Task: estimate the HISS result for Rh₂MoO₆(001) (P4₂/mnm) (9.0 Å slab).
Answer: surface ionization energy 4.57 eV

Task: estimate the r2SCAN result for Sc₂Pt₃AuSi₄ (P-4m2).
Answer: elastic constant (C11) 200 GPa, elastic constant (C12) 122 GPa, elastic constant (C13) 160 GPa, elastic constant (C33) 213 GPa, elastic constant (C44) 42.9 GPa and elastic constant (C66) 29.7 GPa

Q: What does r2SCAN+U give for SrDy₂CuO₅ (Pnma)?
A: The mean spins with what they induce (Cu) is 1 μB.

Q: What does r2SCAN+rVV10 give for MgCdTeS (R3m)?
A: The lattice thermal conductivity in its best direction at 300 K by the Boltzmann equation in r2SCAN is 7.83 W/(m K).

Q: What does r2SCAN give for Li₄TiO₄ (Cmcm)?
A: The percent change of axes for 1 percent of volume (a) is 0.33, the percent change of axes for 1 percent of volume (b) is 0.41 and the percent change of axes for 1 percent of volume (c) is 0.26.

Q: What does r2SCAN give for LuFe₄As₂(100) (P4₂/mnm)?
A: The work function is 4.53 eV.

Q: What does r2SCANh give for mullite-type Bi₂Ga₄O₉?
A: The elastic constant C33 is 230 GPa, the elastic constant C44 is 70.9 GPa and the elastic constant C66 is 80.3 GPa.

Q: What does r2SCAN+rVV10 give for CaSc2Te4 (Imma)?
A: The mean electron effective mass is 0.45 m_e.

Q: What does r2SCAN give for Au₂Mg (P6₃/mmc) (with the lattice vectors of Au₂Al)?
A: The mean distance to the nearest neighbour is 2.676 Å and the mean distance from the Mg site to its 11 nearest neighbours is 2.838 Å.

Task: estimate the r2SCAN+rVV10 result for YInTe3 (Ama2).
Answer: formation energy -1.01 eV/atom

Task: estimate the r2SCAN result for the (11-20) surface of PtNi2Si3 (R3m) (3.7 Å film) (remark: doubtful: the cells may differ in a second way, such as a distortion that only some of them made, so their differences needn't come from the stated change).
Answer: surface energy 1.46 J/m2

Task: estimate the HSE12+SOC result for Li₄SrBi₂(11-20) (R-3m) (11.9 Å slab) (remark: doubtful: it includes the strain energy of another functional's geometry).
Answer: surface energy 0.61 J/m2

Q: What does PBEsol give for the (001) surface of Mg2NiCuGeP (Pmm2) (no spin)?
A: The surface energy is 0.95 J/m2.

Task: estimate the r2SCAN+rVV10 result for CsLuFeSe₃ (P2₁/m).
Answer: mean Bader charge (Cs) 0.80 e, mean Bader charge (Lu) 1.91 e, mean Bader charge (Fe) 0.83 e and mean Bader charge (Se) -1.18 e

Q: What does LDA give for CsCdTlCl6 (P312)?
A: The lowest optical phonon at the zone centre (negative if imaginary) is 32.92 cm⁻¹.

Task: estimate the r2SCAN+U result for Fe5O2F8 (P21).
Answer: largest spin moment within a sphere 3.86 μB, mean spin splitting in the top 1 eV of filled states 0.003 eV and mean spin splitting in the bottom 1 eV of empty states 0.002 eV

Q: What does r2SCAN give for YSc₂AgO (P4/mmm)?
A: The theoretical band gap is 0.00 eV.

Task: estimate the HSE06 result for K₂Li₄LaAcAs₄ (C2/m) (under biaxial strain of +1% in the (001) plane).
Answer: theoretical band gap 1.48 eV

Task: estimate the r2SCAN result for Sc₃Ag₂Zn (P4/mmm).
Answer: lowest optical phonon at the zone centre (negative if imaginary) 79.05 cm⁻¹

Q: What does r2SCAN give for LiTl2US4 (P2/m)?
A: The mean electron effective mass is 7.90 m_e.

Task: estimate the r2SCAN+U result for Co7O2(AsO6)(AsO4) (Imma) (at 300 K).
Answer: cubic forces at classical thermal displacements percent of harmonic 16, four phonon percent of heat carrying phonons scattering 4 and tunnelling percent of conductivity 7

Task: estimate the HSE12s result for C7H3F2As (P21/m).
Answer: theoretical band gap 2.95 eV

Task: estimate the r2SCAN+rVV10 result for Al₂Te₂Se (Imm2).
Answer: volume 29.9 Å³/atom

Q: What does r2SCAN with HSE06 band edges give for lithium substituting for zinc (Li_{Zn}) in ZnGaAsS (R3m) (in the growth environment that most promotes this defect)?
A: The formation energy with Fermi level at valence band top (charge 0) is 0.75 eV and the formation energy with Fermi level at valence band top (charge -1) is 0.79 eV.